ordered Sr₀.₅Ca₀.₅F (space group R3̄m), T = 300 K by DFT-r2SCAN -> median free path (heat carriers) 24 nm, median speed (heat carriers) 2.6 km/s, median lifetime (heat carriers) 8.9 ps
YScO3 (space group Pnma), at 300 K by DFT-r2SCAN -> median free path (heat carriers) 30 nm, median speed (heat carriers) 3.8 km/s, median lifetime (heat carriers) 6.7 ps
ordered Cd₀.₁₂₅Zn₀.₈₇₅Se (space group F4̄3m), T = 300 K by DFT-r2SCAN -> median free path (heat carriers) 130 nm, median speed (heat carriers) 2.0 km/s, median lifetime (heat carriers) 66 ps
MoMg₂SrN₄ (space group Pmn2₁), T = 600 K by DFT-r2SCAN -> median free path (heat carriers) 42 nm, median speed (heat carriers) 3.3 km/s, median lifetime (heat carriers) 9.1 ps
GaInAu₂O₆ (space group C2/c), T = 300 K by DFT-r2SCAN -> median free path (heat carriers) 14 nm, median speed (heat carriers) 2.6 km/s, median lifetime (heat carriers) 5.0 ps
TbBi2O4Br (space group P4/mmm), at 300 K by DFT-r2SCAN -> median free path (heat carriers) 40 nm, median speed (heat carriers) 2.1 km/s, median lifetime (heat carriers) 19 ps
spinel Cr₂MnS₄, T = 300 K by DFT-r2SCAN -> median free path (heat carriers) 130 nm, median speed (heat carriers) 3.1 km/s, median lifetime (heat carriers) 37 ps
Ba8V7O22 (space group C2/m), at 600 K by r2SCAN+U -> median free path (heat carriers) 4.3 nm, median speed (heat carriers) 2.2 km/s, median lifetime (heat carriers) 1.9 ps
Sc₂CoO₄ (space group Fd3̄m), T = 300 K by r2SCAN+U -> median free path (heat carriers) 120 nm, median speed (heat carriers) 3.9 km/s, median lifetime (heat carriers) 27 ps
CrSbS4 (space group C2/m), at 600 K by r2SCAN+rVV10 -> median free path (heat carriers) 45 nm, median speed (heat carriers) 3.3 km/s, median lifetime (heat carriers) 10 ps
ZnGeF₆ (space group R3̄), T = 600 K by DFT-r2SCAN -> median free path (heat carriers) 8.2 nm, median speed (heat carriers) 3.0 km/s, median lifetime (heat carriers) 2.9 ps
SrRh₂Se₄O₁₂ (space group P2/m), T = 300 K by DFT-r2SCAN -> median free path (heat carriers) 25 nm, median speed (heat carriers) 2.6 km/s, median lifetime (heat carriers) 9.3 ps